Computed values

[r2SCAN] BaHfO8V2 (space group P-3m1) (remark: without LO-TO splitting): highest zone-center phonon = 989 cm⁻¹
[r2SCAN] GeIr3La2 (space group R-3m): states at Fermi level with spin-orbit coupling = 0.64 per eV per atom
[optB86b-vdW] In2Se3 (indium sesquiselenide) (space group Cmc2_1): formation energy = -0.49 eV per atom; vs experiment: In2Se3 (phase not stated): formation enthalpy = -82 kcal/mol, or -0.711 eV/atom (298 K)
[r2SCAN] Au3In5Y2 (space group Cmc2_1): states at the Fermi level = 0.28 per eV per atom
[r2SCAN] Ga16Ir7Ti6 (space group Fm-3m): field gradient Vzz (Ti) = 3.76 ×10²¹ V/m², field gradient's asymmetry (Ti) = 0.00, quadrupole coupling size (Ti) = 22.5 MHz, highest NQR line (Ti) = 4.82 MHz
[r2SCAN] Ba2Sn2Te (space group I4/mmm): formation energy = -1.13 eV per atom
[r2SCAN + spin-orbit coupling] NiRhIr (space group C2/m): orbital moments (spins along b, Ni) = 0.028 μB, orbital moments (spins along b, Rh) = 0.031 μB, orbital moments (spins along b, Ir) = -0.004 μB, orbital moments (spins along [0.13 0 1], Ni) = 0.045 μB, orbital moments (spins along [0.13 0 1], Rh) = 0.035 μB, orbital moments (spins along [0.13 0 1], Ir) = -0.006 μB
[MACE-MPA-0 (machine-learned potential)] LaTi2FeN (space group P4/mmm), at 3 GPa: volume = 16.8 Å³ per atom